{"formula": "C₃H₁₀BF₄N", "sg": "No. 11", "xc": "r²SCAN+rVV10", "d_NN(H–N) [Å]": 1.03, "d_NN(C–H) [Å]": 1.09, "d_NN(B–F) [Å]": 1.40}
{"formula": "Cu₈Ti", "sg": "No. 139", "xc": "DFT-r2SCAN", "minimum Cu–Cu interatomic distance [Å]": 2.52, "d_NN(Ti–Cu) [Å]": 2.59}
{"formula": "YPdPtAl", "sg": "P63mc", "xc": "DFT-r2SCAN", "d_NN(Pt–Al) [Å]": 2.58, "d_NN(Pd–Al) [Å]": 2.63, "d_NN(Y–Pd) [Å]": 2.95}
{"formula": "Na4MnTeO6", "sg": "C2", "xc": "r²SCAN+U", "d_NN(Te–O) [Å]": 1.95, "d_NN(Mn–O) [Å]": 2.20, "d_NN(Na–O) [Å]": 2.29}
{"formula": "SrAg4In", "sg": "F-43m", "xc": "DFT-r2SCAN", "minimum Ag–Ag interatomic distance [Å]": 2.82, "d_NN(Ag–In) [Å]": 3.32, "d_NN(Sr–Ag) [Å]": 3.32}
{"formula": "Sr2NiSn6", "sg": "P-3m1", "xc": "DFT-r2SCAN", "d_NN(Ni–Sn) [Å]": 2.63, "d_NN(Sr–Sn) [Å]": 3.45}
{"formula": "Ba3Sn9Bi2", "sg": "Immm", "xc": "DFT-r2SCAN", "minimum Sn–Sn interatomic distance [Å]": 2.96, "d_NN(Sn–Bi) [Å]": 3.25, "d_NN(Ba–Sn) [Å]": 3.64}
{"formula": "ZnPd₁₂Fe₆", "sg": "No. 148", "xc": "DFT-r2SCAN", "d_NN(Fe–Pd) [Å]": 2.63, "d_NN(Pd–Zn) [Å]": 2.75}
{"formula": "TaHf₃N₂", "sg": "No. 63", "xc": "DFT-r2SCAN", "d_NN(Ta–N) [Å]": 2.14, "d_NN(Hf–N) [Å]": 2.20}
{"formula": "6H-perovskite Ru₂BiBa₃O₉", "xc": "DFT-r2SCAN", "d_NN(Ru–O) [Å]": 1.93, "d_NN(Bi–O) [Å]": 2.28, "d_NN(Ba–O) [Å]": 2.75}
{"formula": "TaCuTe₃", "sg": "No. 62", "xc": "r²SCAN+rVV10", "d_NN(Cu–Te) [Å]": 2.50, "d_NN(Ta–Te) [Å]": 2.65}
{"formula": "PbAg₂Cs₃Br₉", "sg": "No. 164", "xc": "r²SCAN+rVV10", "d_NN(Ag–Br) [Å]": 2.69, "d_NN(Pb–Br) [Å]": 2.84, "d_NN(Cs–Br) [Å]": 3.82}
{"formula": "CuIrY₂", "sg": "No. 123", "xc": "DFT-r2SCAN", "d_NN(Y–Cu) [Å]": 2.97, "d_NN(Y–Ir) [Å]": 2.97}
{"formula": "La11In6Ge4", "sg": "I4/mmm", "xc": "DFT-r2SCAN", "d_NN(La–Ge) [Å]": 2.98, "minimum In–In interatomic distance [Å]": 3.08, "d_NN(La–In) [Å]": 3.30}
{"formula": "TlNa₂Cl₅", "sg": "No. 63", "xc": "r²SCAN+rVV10", "d_NN(Tl–Cl) [Å]": 2.51, "d_NN(Na–Cl) [Å]": 2.72}
{"formula": "NaCr2MoF8", "sg": "C2/m", "xc": "r²SCAN+U", "d_NN(Cr–F) [Å]": 1.94, "d_NN(Mo–F) [Å]": 2.07, "d_NN(Na–F) [Å]": 2.21}